r2SCAN+rVV10 gives amorphous Ge24Se65Te11 (remark: a learned potential made the glass) an isochoric specific heat capacity from harmonic phonons at 500 K of 0.295 kJ/(kg K) and an isochoric specific heat capacity from harmonic phonons at 600 K of 0.297 kJ/(kg K). GGA-PBEsol gives D03 Fe3Ga (space group Fm-3m) (+2.25% shear strain between [001] and [110]) a magnetic moment of 1.47 μB per atom. r²SCAN gives Ba2Ca3Rh2 (space group C2/m, no. 12) a V/N of 32.7 Å³/atom. r2SCAN + spin-orbit coupling gives valence-band holes in sodium persulfate (space group P-1, no. 2) (remark: The holes are so heavy that they may hop rather than move in bands, which the calculation assumes) an absolute Seebeck coefficient S(T = 600 K) at doping level N = 1e+18 cm⁻³ of 822 μV K⁻¹, an absolute Seebeck coefficient S(T = 600 K) at doping level N = 1e+19 cm⁻³ of 623 μV K⁻¹, an absolute Seebeck coefficient S(T = 600 K) at doping level N = 1e+20 cm⁻³ of 425 μV K⁻¹ and an absolute Seebeck coefficient S(T = 600 K) at doping level N = 1e+21 cm⁻³ of 224 μV K⁻¹. r²SCAN predicts that Hf5NbRh4 (space group P4/mmm, no. 123) has a Fermi-level density of states g(EF) in the presence of SOC of 0.72 per eV per atom and an E_coh (SOC) of 6.48 eV atom⁻¹. r2SCAN+U gives FeAsO3 (space group Pnma, no. 62) a density ρ of 5.44 g cm⁻³ and a signed distance to the hull of all other phases (positive above) of 130 meV/atom. r2SCAN+rVV10 predicts that CsMnScSe3 (space group Cmcm) has an electron density-of-states effective mass of 3.0 mₑ, an effective density of states for electrons at room temperature of 1.3e+20 cm^-3, an energy of the next same-spin conduction band above the lowest conduction band of 0.08 eV, an effective mass of holes of 4.0 mₑ, a valence-band density-of-states effective mass of 7.8 mₑ and an effective density of states for holes at room temperature of 5.5e+20 cm^-3. r²SCAN predicts that MgTaNbO6 (space group P2_12_12, no. 18) (T = 600 K) has a phonon frequency below which 50% of the heat is carried for a grain size of 100 nm of 69 cm⁻¹ and a phonon frequency below which 90% of the heat is carried for a grain size of 100 nm of 277 cm⁻¹. GGA-PBEsol gives Ga5NP3As (space group R3m, no. 160) a ΔEf of -0.26 eV atom⁻¹. r²SCAN predicts that FeCo4 (space group R-3m, no. 166) has a density of states at the Fermi level of 0.71 per eV per atom. r²SCAN gives HfN (space group P-62m) (+3% biaxial strain in the (0001) plane) (remark: doubtful: the average over energy may be far from the value at the Fermi level itself, and can even change the other way) an average DOS within approximately ±0.2 eV of the Fermi level of 0.619 states/eV per atom. r²SCAN predicts that Ba2SrWO6 (space group I4/m, no. 87) has an energy above hull (E_hull) of 0.0 meV/atom, an E_coh per atom of 6.08 eV atom⁻¹, a density ρ of 6.74 g cm⁻³ and a formation energy with SOC of -2.988 eV atom⁻¹. r2SCAN+rVV10 predicts that AlInAs2(100) [zincblende (110)] on Rb2CaH4(001) has a work of interfacial separation of 0.415 J/m^2, a shortest nearest-neighbour distance across the interface of 1.80 angstrom and an interface dipole of 2.51 eV. r²SCAN predicts that ZrNbMoN5 (space group P2_1/c, no. 14) has a calculated Eg^dir of 1.27 eV. r2SCAN+rVV10 with HSE06 band edges gives N incorporated on the S sublattice (N_S) in Rb2Pt3S4 (space group Fmmm, no. 69) (growth conditions most conducive to defect formation) a defect formation energy ΔHD,q (q = +1, EF = EV) of 2.82 eV, a defect formation energy ΔHD,q (q = 0, EF = EV) of 3.11 eV and a defect formation energy ΔHD,q (q = -1, EF = EV) of 4.20 eV. r²SCAN predicts that Mg2MnAl3S8 (space group R-3m, no. 166) (T = 600 K) (remark: metallic, and in good metals electrons carry most of the heat; the lattice part leaves out scattering by electrons, so may be too high) has a κL along a of 3.3 W/m·K, a lattice thermal conductivity κl in the b direction of 3.3 W/m·K and a lattice thermal conductivity κl in the c direction of 3.0 W/m·K. r2SCAN+rVV10 with HSE06 band edges predicts that the YN(100)/Sc2O3(100) heterojunction has a VBM of YN relative to Sc2O3 of 2.61 eV and a CBM of YN relative to Sc2O3 of -2.01 eV. r2SCAN and r2SCAN+rVV10 predicts that Al4(P2S6)3 (space group C2, no. 5) (remark: signs depend on the cell's orientation) has a linear electro-optic coefficient r63 of 0.03 pm/V and a linear electro-optic coefficient r52 of -0.03 pm/V. r2SCAN+rVV10 gives HgBeTe2 (space group Pmc2_1, no. 26) a phonon contribution to the Helmholtz free energy (T = 50 K) of 31 meV/atom, a phonon contribution to the Helmholtz free energy (T = 100 K) of 24 meV/atom, a phonon contribution to the Helmholtz free energy (T = 200 K) of -2 meV/atom, a phonon contribution to the Helmholtz free energy (T = 298 K) of -38 meV/atom, a phonon contribution to the Helmholtz free energy (T = 600 K) of -192 meV/atom and a phonon contribution to the Helmholtz free energy (T = 1000 K) of -453 meV/atom. r2SCAN+rVV10 predicts that LaMnSb3 (space group Pbcm, no. 57) has a ΔEf of -0.71 eV atom⁻¹. r²SCAN gives MnFe2Ge3 (space group Cmmm) a bulk elastic modulus of 106 GPa. GGA-PBEsol predicts that La2PtAs2 (space group P63/mmc) has a C33 of 120.4 GPa, a C44 of 50.21 GPa, a ν_VRH of 0.309, a polycrystalline longitudinal elastic wave velocity vl of 4.218 km s⁻¹, a transverse wave speed cT in a polycrystalline solid of 2.218 km s⁻¹ and a ΘD (elastic) of 253.9 K. r2SCAN+rVV10 predicts that a-(Hf0.7Te0.3)O2 (remark: a learned potential made the glass; this method failed its lab check; its conductivities tend to be low) has an AF thermal conductivity at room temperature of 0.699 W/m·K and a thermal diffusivity at room temperature of 0.300 mm²/s. r²SCAN predicts that zinc metagermanate (space group C2/c, no. 15) (T = 600 K) has a κL along a of 2.1 W/m·K, a lattice thermal conductivity κl in the b direction of 1.9 W/m·K and a lattice thermal conductivity κl in the c direction of 2.6 W/m·K.